Simulation summary

| compound | symmetry | theory | hole density of states mass [m_e] | effective density of valence states at 300 K [per cm³] | distance to the next valence band [eV] |
|---|---|---|---|---|---|
| NiHfSnS3 | No. 63 | r2SCAN+rVV10 | 0.88 | 2.1e+19 | 0.01 |
| SrSn2O3 | No. 54 | r2SCAN+rVV10 | 2.9 | 1.3e+20 | 0.00 |
| RbGe2Cl5 | No. 63 | r2SCAN+rVV10 | 3.2 | 1.4e+20 | 0.00 |
| Ba3Hf2Se7 | No. 65 | r2SCAN+rVV10 | 4.8 | 2.6e+20 | 0.18 |
| ZnPSeS2 | No. 12 | r2SCAN+rVV10 | 1.7 | 5.8e+19 | 0.28 |
| CaSO4·2H2O | No. 15 | r2SCAN+rVV10 | 8.1 | 5.8e+20 | 0.01 |
| KH2Br | No. 59 | r2SCAN+rVV10 | 4.5 | 2.4e+20 | 0.00 |
| C8H6O6Pb | No. 2 | r2SCAN+rVV10 | 10 | 8.1e+20 | 0.27 |
| Zr2TiSe6 | No. 12 | r2SCAN+rVV10 | 0.93 | 2.2e+19 | 0.00 |
| KLiSnS2 | No. 12 | r2SCAN+rVV10 | 6.5 | 4.2e+20 | 0.28 |
| SiSb2 | No. 55 | r2SCAN+rVV10 | 0.72 | 1.5e+19 | 0.00 |